First-principles data

| crystal | space group | case | theory | 50% quantile of the κL-weighted phonon frequency distribution for a 100 nm grain size [cm-1] | 90% quantile of the κL-weighted phonon frequency distribution for a 100 nm grain size [cm-1] |
|---|---|---|---|---|---|
| K2SmP2S7 | C2, no. 5 | at 300 K | r²SCAN+rVV10 | 26 | 110 |
| Nd3UO6Cl3 | P63/m | at 600 K | DFT-r2SCAN | 54 | 453 |
| ZnNi9O10 | P-1 | at 600 K | r²SCAN+U | 113 | 281 |
| rubidium cadmium tribromide | Pnma, no. 62 | at 300 K | r²SCAN+rVV10 | 30 | 84 |
| ZrVO4 | C2/m, no. 12 | at 600 K | r²SCAN+U | 82 | 470 |
| PtScTaO6 | P42nm, no. 102 | at 600 K | DFT-r2SCAN | 82 | 204 |
| Ca7Mg2N6 | C2/m, no. 12 | at 300 K | DFT-r2SCAN | 120 | 318 |
| Ca2CdP2 | Cmc21, no. 36 | at 300 K | DFT-r2SCAN | 55 | 180 |
| manganese(II) selenite | P21/c, no. 14 | at 300 K | r²SCAN+U | 37 | 186 |
| Tl3AsO4 | P63 | at 300 K | DFT-r2SCAN | 20 | 135 |
| Li6CoO4 | P42/nmc | at 300 K | r²SCAN+U | 105 | 350 |
| AuCrF6 | R-3, no. 148 | at 300 K | r²SCAN+U | 58 | 127 |